Formula & Symmetry & Case & Method & Remark & Result \\
\hline
In2Al2AsSb3 & Pmm2 & on the lattice of In2Ga2AsSb3 & r2SCAN & - & lowest zone-center optical phonon frequency (negative if imaginary) 43.52 cm⁻¹ \\
Sr2MgAu4Si3 & P-4m2 & - & r2SCAN & - & density of states at the Fermi energy 0.42 per eV per atom \\
Fe2CoPt & P4/mmm & - & r2SCAN & - & hyperbolic window width 0.05 eV; absorptive part ε2 of the interband dielectric function averaged from 800 to 2500 nm 53 \\
Y2NiPdO6 & P2_1/c & - & r2SCAN+U & - & square root of the a-axis mean-square displacement of Y at 298 K 0.069 Å; rms vibrational amplitude of Y in the b direction at 298 K 0.061 Å; root mean square atomic displacement (Y, ∥ c, 298 K) 0.071 Å; square root of the a-axis mean-square displacement of Ni at 298 K 0.065 Å; rms vibrational amplitude of Ni in the b direction at 298 K 0.064 Å; root mean square atomic displacement (Ni, ∥ c, 298 K) 0.062 Å \\
Ni3Ga & P6_3/mmc & - & r2SCAN & - & K0 201 GPa \\
GeSe2 & Fdd2 & Ga_Ge defect, at (0, 0, 0), Wyckoff 8a & r2SCAN+rVV10 with HSE06 band edges & further charges may be stable & ZPL position for electron capture by a center of charge 0 1.71 eV; lattice relaxation energy for electron capture by the 0 charge state 0.32 eV; average phonon energy for electron capture in charge state 0 24 meV; classical ΔEb for nonradiative electron capture at charge 0 1.54 eV; emission peak energy for radiative electron capture in charge state 0 1.40 eV; FWHM at 300 K of the luminescence from electron capture by a centre of charge 0 0.31 eV \\
Pm-3m ScRh3(100) on P42/nmc HfO2(001) & - & - & r2SCAN+rVV10 with HSE06 band edges & this method failed a lab check: a barrier's change between two metals on one substrate & electron injection barrier 1.27 eV; hole injection barrier 5.04 eV \\
Li2Mg7 & Fmmm & spin-restricted & r2SCAN & - & E_form 0.0 eV per atom \\
CrCl3·6H2O & R-3c & - & r2SCAN+U+rVV10 & - & hole eff. mass (ab plane) 19 m_0; effective mass of holes in the c direction 2.1 m_0 \\
Y8SiTe3S3 & R-3m & - & r2SCAN+rVV10 & - & absorptive part ε2 of the interband dielectric function averaged from 800 to 2500 nm 19 \\
La2PdZn3Ge4 & P-4m2 & - & r2SCAN & - & imaginary part of the interband dielectric function at 0.5 eV 50; imaginary part of the interband dielectric function at 0.75 eV 36; imaginary part of the interband dielectric function at 1 eV 32; imaginary part of the interband dielectric function at 1.25 eV 35; imaginary part of the interband dielectric function at 1.5 eV 31; imaginary part of the interband dielectric function at 2 eV 24 \\
BaCrP2O7 & P-1 & - & r2SCAN+U and HSE06 & - & optical dielectric constant 2.83; ε_ionic 6.10; index of refraction 1.68; birefringence 0.045; reflectivity below the band gap 0.065; electronic contribution to the polarizability 13.1 Å³ per formula unit \\
Zr2NbSe6 & C2/m & two-dimensional crystal, 2L & rVV10 & - & cleavage energy 0.4 J/m^2 \\
TbPt2Si2 & I4/mmm & - & r2SCAN & - & cell volume per atom 17 Å3/atom \\
ScZr & Pmmn & - & r2SCAN & - & absorptive part ε2 of the interband dielectric function averaged from 800 to 2500 nm 34 \\
Sn2PbGe2STe4 & P1 & - & LDA & - & mixing enthalpy with respect to Cm Sn2Ge3STe4 and Cm Sn2Pb3STe4 0.165 meV/atom \\
BaZr5N7 & Cmcm & - & r2SCAN & - & real part ε1 of the complex permittivity for 633 nm light 6.5; ε2 at 633 nm 1.1 \\
C22H26N4O4 & P-1 & - & r2SCAN+rVV10 & - & K0 15 GPa \\
Li4Ca(BO3)2 & Pnnm & Li_Ca defect, at the defect's most favorable μ limit & r2SCAN with HSE06 band edges & further charges may be stable & defect formation energy ΔHD,q (q = 0, EF = EV) 1.46 eV; defect formation energy ΔHD,q (q = -1, EF = EV) 3.32 eV \\
La6WO12 & R-3 & - & HSE06 & - & net magnetic moment μ 0.0 μ_B/atom \\
Li2CdSnBr6 & R3 & - & r2SCAN+rVV10 & - & EFG Vzz (Cd) 0.89 ×10²¹ V/m²; EFG asymmetry (Cd) 0.00; EFG Vzz (Sn) 1.39 ×10²¹ V/m²; EFG asymmetry (Sn) 0.00 \\
Sr6Au3P & P2_1/c & - & r2SCAN & - & computed E_gap 0.0 eV \\
Sn4SbTe7 & P-3m1 & - & r2SCAN+rVV10 & - & shortest Sn–Te distance 2.95 Å; shortest Sb–Te distance 3.07 Å \\
Ba4Sn3O10 & I4/mmm & - & MACE-MPA-0 (machine-learned potential) & - & lowest zone-center optical phonon frequency (negative if imaginary) 54.81 cm⁻¹ \\
Ni6Al5Si & Cmmm & - & MS-B86bl & - & D(E) averaged from about 0.4 eV below to about 0.4 eV above EF 0.379 states/eV per atom \\
Sn3F8 & P2_1/c & - & r2SCAN+rVV10 shifted to the HSE06 gap & - & photon energy at which the direct absorption coefficient reaches 1 μm⁻¹ 4.70 eV; computed absorption onset relative to the band gap 0.20 eV; photon energy at which the direct absorption coefficient reaches 10 μm⁻¹ 4.85 eV; optical absorption coefficient for vertical transitions at a wavelength of 589 nm 0.00 per μm; ideal solar cell efficiency for a 0.5 μm thick absorber with direct absorption only 0.0 % \\
TiN(001) on TiO2(101) (anatase structure) & - & - & r2SCAN+rVV10 & this method failed a lab check: a work of adhesion's change between two substrates & work of interfacial separation per unit area 1.05 J/m^2; W_adh (upper limit 2 × metal surface energy) 1.05 J/m^2; contact angle (CA) 114 degrees \\
Hf2Zr2TiC3N2 & Cm & - & r2SCAN & - & net magnetic moment μ 0.0 μ_B/atom \\
EuAg2Te2 & P-3m1 & - & r2SCAN+rVV10 & - & shortest Ag–Te distance 2.86 Å; shortest Eu–Te distance 3.24 Å \\
ordered ZnSiAs0.5P1.5 & C2 & Al_Si defect, at the defect's most favorable μ limit & r2SCAN with HSE06 band edges & - & defect formation energy ΔHD,q (q = 0, EF = EV) 1.01 eV; defect formation energy ΔHD,q (q = -1, EF = EV) 1.05 eV \\
VAlAsO & P4/nmm & - & r2SCAN & - & E_form -1.2 eV per atom \\
Ba2W2N5 & C2/m & - & r2SCAN & - & DOS(EF) (with SOC) 0.12 per eV per atom \\